Simulation summary

CuKO4P [No. 64], temp. 600 K
functional: r2SCAN
frequency at which the normalised accumulated lattice thermal conductivity for 100 nm crystallites reaches 50%: 57 cm^-1
frequency at which the normalised accumulated lattice thermal conductivity for 100 nm crystallites reaches 90%: 306 cm^-1

HO5PrS [No. 14], temp. 300 K
functional: r2SCAN
frequency at which the normalised accumulated lattice thermal conductivity for 100 nm crystallites reaches 50%: 60 cm^-1
frequency at which the normalised accumulated lattice thermal conductivity for 100 nm crystallites reaches 90%: 179 cm^-1

AlCuSTe [No. 24], temp. 300 K
functional: r2SCAN
frequency at which the normalised accumulated lattice thermal conductivity for 100 nm crystallites reaches 50%: 42 cm^-1
frequency at which the normalised accumulated lattice thermal conductivity for 100 nm crystallites reaches 90%: 100 cm^-1

monoclinic AsGe, temp. 300 K
functional: r2SCAN+rVV10
frequency at which the normalised accumulated lattice thermal conductivity for 100 nm crystallites reaches 50%: 67 cm^-1
frequency at which the normalised accumulated lattice thermal conductivity for 100 nm crystallites reaches 90%: 117 cm^-1

NiO4Te [No. 74], temp. 300 K
functional: r2SCAN+U
frequency at which the normalised accumulated lattice thermal conductivity for 100 nm crystallites reaches 50%: 84 cm^-1
frequency at which the normalised accumulated lattice thermal conductivity for 100 nm crystallites reaches 90%: 189 cm^-1

Hf2N2S [No. 194], temp. 300 K
functional: r2SCAN
frequency at which the normalised accumulated lattice thermal conductivity for 100 nm crystallites reaches 50%: 101 cm^-1
frequency at which the normalised accumulated lattice thermal conductivity for 100 nm crystallites reaches 90%: 209 cm^-1

CrO3V [No. 161], temp. 600 K
functional: r2SCAN+U
frequency at which the normalised accumulated lattice thermal conductivity for 100 nm crystallites reaches 50%: 149 cm^-1
frequency at which the normalised accumulated lattice thermal conductivity for 100 nm crystallites reaches 90%: 301 cm^-1

YMgGaS4 [Imma], at 600 K
functional: r2SCAN
frequency at which the normalised accumulated lattice thermal conductivity for 100 nm crystallites reaches 50%: 60 cm^-1
frequency at which the normalised accumulated lattice thermal conductivity for 100 nm crystallites reaches 90%: 159 cm^-1

AsBaGaO [No. 186], temp. 300 K
functional: r2SCAN
frequency at which the normalised accumulated lattice thermal conductivity for 100 nm crystallites reaches 50%: 75 cm^-1
frequency at which the normalised accumulated lattice thermal conductivity for 100 nm crystallites reaches 90%: 142 cm^-1

Bi3ClO4 [No. 15], temp. 300 K
functional: r2SCAN
frequency at which the normalised accumulated lattice thermal conductivity for 100 nm crystallites reaches 50%: 43 cm^-1
frequency at which the normalised accumulated lattice thermal conductivity for 100 nm crystallites reaches 90%: 310 cm^-1

Cr2S3 [No. 11], temp. 300 K
functional: r2SCAN
frequency at which the normalised accumulated lattice thermal conductivity for 100 nm crystallites reaches 50%: 98 cm^-1
frequency at which the normalised accumulated lattice thermal conductivity for 100 nm crystallites reaches 90%: 187 cm^-1

Gd3AlCrS7 [P1], at 300 K
functional: r2SCAN
frequency at which the normalised accumulated lattice thermal conductivity for 100 nm crystallites reaches 50%: 38 cm^-1
frequency at which the normalised accumulated lattice thermal conductivity for 100 nm crystallites reaches 90%: 97 cm^-1

CuO4V [No. 74], temp. 300 K
functional: r2SCAN+rVV10
frequency at which the normalised accumulated lattice thermal conductivity for 100 nm crystallites reaches 50%: 133 cm^-1
frequency at which the normalised accumulated lattice thermal conductivity for 100 nm crystallites reaches 90%: 346 cm^-1

Lu2Mn2O7 [Fd-3m], at 300 K
functional: r2SCAN+U
frequency at which the normalised accumulated lattice thermal conductivity for 100 nm crystallites reaches 50%: 84 cm^-1
frequency at which the normalised accumulated lattice thermal conductivity for 100 nm crystallites reaches 90%: 363 cm^-1

Ba2Si [No. 225], temp. 300 K
functional: r2SCAN
frequency at which the normalised accumulated lattice thermal conductivity for 100 nm crystallites reaches 50%: 50 cm^-1
frequency at which the normalised accumulated lattice thermal conductivity for 100 nm crystallites reaches 90%: 74 cm^-1

Be2Si2As3P [C2], at 600 K
functional: r2SCAN
frequency at which the normalised accumulated lattice thermal conductivity for 100 nm crystallites reaches 50%: 101 cm^-1
frequency at which the normalised accumulated lattice thermal conductivity for 100 nm crystallites reaches 90%: 170 cm^-1

BaO6SnTe [No. 149], temp. 300 K
functional: r2SCAN
frequency at which the normalised accumulated lattice thermal conductivity for 100 nm crystallites reaches 50%: 74 cm^-1
frequency at which the normalised accumulated lattice thermal conductivity for 100 nm crystallites reaches 90%: 245 cm^-1

Al2BaP2 [No. 14], temp. 300 K
functional: r2SCAN
frequency at which the normalised accumulated lattice thermal conductivity for 100 nm crystallites reaches 50%: 47 cm^-1
frequency at which the normalised accumulated lattice thermal conductivity for 100 nm crystallites reaches 90%: 188 cm^-1

Ca3O5Si [No. 186], temp. 300 K
functional: r2SCAN
frequency at which the normalised accumulated lattice thermal conductivity for 100 nm crystallites reaches 50%: 93 cm^-1
frequency at which the normalised accumulated lattice thermal conductivity for 100 nm crystallites reaches 90%: 263 cm^-1

Sr2GaTaO6 [C2/m], at 300 K
functional: r2SCAN
frequency at which the normalised accumulated lattice thermal conductivity for 100 nm crystallites reaches 50%: 145 cm^-1
frequency at which the normalised accumulated lattice thermal conductivity for 100 nm crystallites reaches 90%: 356 cm^-1

AgZn3(CO3)4 [C2], at 600 K
functional: r2SCAN
frequency at which the normalised accumulated lattice thermal conductivity for 100 nm crystallites reaches 50%: 56 cm^-1
frequency at which the normalised accumulated lattice thermal conductivity for 100 nm crystallites reaches 90%: 191 cm^-1

CsSe4Y [No. 125], temp. 300 K
functional: r2SCAN+rVV10
frequency at which the normalised accumulated lattice thermal conductivity for 100 nm crystallites reaches 50%: 45 cm^-1
frequency at which the normalised accumulated lattice thermal conductivity for 100 nm crystallites reaches 90%: 105 cm^-1

F5FeMg [No. 14], temp. 300 K
functional: r2SCAN+U
frequency at which the normalised accumulated lattice thermal conductivity for 100 nm crystallites reaches 50%: 69 cm^-1
frequency at which the normalised accumulated lattice thermal conductivity for 100 nm crystallites reaches 90%: 305 cm^-1

HgOTl [No. 12], temp. 300 K
functional: r2SCAN+rVV10
frequency at which the normalised accumulated lattice thermal conductivity for 100 nm crystallites reaches 50%: 39 cm^-1
frequency at which the normalised accumulated lattice thermal conductivity for 100 nm crystallites reaches 90%: 92 cm^-1

ErNaS2 [No. 166], temp. 600 K
functional: r2SCAN
frequency at which the normalised accumulated lattice thermal conductivity for 100 nm crystallites reaches 50%: 75 cm^-1
frequency at which the normalised accumulated lattice thermal conductivity for 100 nm crystallites reaches 90%: 146 cm^-1

CeOs4P12 [Im-3], at 300 K
functional: r2SCAN
frequency at which the normalised accumulated lattice thermal conductivity for 100 nm crystallites reaches 50%: 111 cm^-1
frequency at which the normalised accumulated lattice thermal conductivity for 100 nm crystallites reaches 90%: 262 cm^-1

NiO4S [No. 11], temp. 300 K
functional: r2SCAN+U+rVV10
frequency at which the normalised accumulated lattice thermal conductivity for 100 nm crystallites reaches 50%: 82 cm^-1
frequency at which the normalised accumulated lattice thermal conductivity for 100 nm crystallites reaches 90%: 203 cm^-1

AlHfIrRu [No. 216], temp. 300 K
functional: r2SCAN
frequency at which the normalised accumulated lattice thermal conductivity for 100 nm crystallites reaches 50%: 93 cm^-1
frequency at which the normalised accumulated lattice thermal conductivity for 100 nm crystallites reaches 90%: 166 cm^-1

NiPtS4 [P2/m], at 300 K
functional: r2SCAN+rVV10
frequency at which the normalised accumulated lattice thermal conductivity for 100 nm crystallites reaches 50%: 98 cm^-1
frequency at which the normalised accumulated lattice thermal conductivity for 100 nm crystallites reaches 90%: 186 cm^-1

Pd3As2S8 [P-3m1], at 300 K
functional: r2SCAN+rVV10
frequency at which the normalised accumulated lattice thermal conductivity for 100 nm crystallites reaches 50%: 36 cm^-1
frequency at which the normalised accumulated lattice thermal conductivity for 100 nm crystallites reaches 90%: 143 cm^-1

CrVMoO7 [P-1], at 300 K
functional: r2SCAN+U
frequency at which the normalised accumulated lattice thermal conductivity for 100 nm crystallites reaches 50%: 88 cm^-1
frequency at which the normalised accumulated lattice thermal conductivity for 100 nm crystallites reaches 90%: 319 cm^-1

MnSiN2 [Pna21], at 600 K
functional: r2SCAN
frequency at which the normalised accumulated lattice thermal conductivity for 100 nm crystallites reaches 50%: 101 cm^-1
frequency at which the normalised accumulated lattice thermal conductivity for 100 nm crystallites reaches 90%: 370 cm^-1